Calculated properties

Ce2Si7 (Cmmm, no. 65)
functional: DFT (r2SCAN)
real part ε1 of the complex permittivity for 633 nm light: -6.3
imaginary permittivity ε″ at 633 nm: 38

AuSr4N2 (Cmcm, no. 63)
functional: r2SCAN+rVV10
real part ε1 of the complex permittivity for 633 nm light: 5.1
imaginary permittivity ε″ at 633 nm: 9.8

Sn3Ag2La2 (Cmcm, no. 63)
functional: DFT (r2SCAN)
real part ε1 of the complex permittivity for 633 nm light: 3.5
imaginary permittivity ε″ at 633 nm: 23

Zn5Pd4Ca2 (Fmmm, no. 69)
functional: DFT (r2SCAN)
real part ε1 of the complex permittivity for 633 nm light: -12
imaginary permittivity ε″ at 633 nm: 12

In6MgBa (P4/mmm, no. 123)
functional: DFT (r2SCAN)
real part ε1 of the complex permittivity for 633 nm light: -6.5
imaginary permittivity ε″ at 633 nm: 24

Co2SeS3 (P-3m1, no. 164)
functional: r2SCAN+rVV10
real part ε1 of the complex permittivity for 633 nm light: 2.6
imaginary permittivity ε″ at 633 nm: 17

In3Ni2Sr (Cmcm, no. 63)
functional: DFT (r2SCAN)
real part ε1 of the complex permittivity for 633 nm light: 1.0
imaginary permittivity ε″ at 633 nm: 16

ZnIrNiTi (F-43m, no. 216)
functional: DFT (r2SCAN)
real part ε1 of the complex permittivity for 633 nm light: 6.4
imaginary permittivity ε″ at 633 nm: 18

Sc2Ni2In (P4/mbm)
functional: DFT (r2SCAN)
real part ε1 of the complex permittivity for 633 nm light: -3.5
imaginary permittivity ε″ at 633 nm: 19

Au5Sb (P-62m, no. 189)
functional: DFT (r2SCAN)
real part ε1 of the complex permittivity for 633 nm light: -19
imaginary permittivity ε″ at 633 nm: 23

Zn2Cu3Pd4 (P-3m1, no. 164)
functional: DFT (r2SCAN)
real part ε1 of the complex permittivity for 633 nm light: -11
imaginary permittivity ε″ at 633 nm: 15

HfMo7 (Im-3m)
functional: DFT (r2SCAN)
real part ε1 of the complex permittivity for 633 nm light: -2.5
imaginary permittivity ε″ at 633 nm: 33

Cu5Sn (C2/m)
functional: DFT (r2SCAN)
real part ε1 of the complex permittivity for 633 nm light: -8.4
imaginary permittivity ε″ at 633 nm: 10

CoFe (Cmmm, no. 65)
functional: DFT (r2SCAN)
real part ε1 of the complex permittivity for 633 nm light: -1.1
imaginary permittivity ε″ at 633 nm: 17

PtSiBi (C2/m, no. 12)
functional: DFT (r2SCAN)
real part ε1 of the complex permittivity for 633 nm light: 1.6
imaginary permittivity ε″ at 633 nm: 25

Zr5ScN4 (C2/m, no. 12)
functional: DFT (r2SCAN)
real part ε1 of the complex permittivity for 633 nm light: 0.62
imaginary permittivity ε″ at 633 nm: 17